DFT results

Au2GaAl2 (Cmc21) was studied in HSEsol, where its volume per atom equals 17.3 Å3/atom.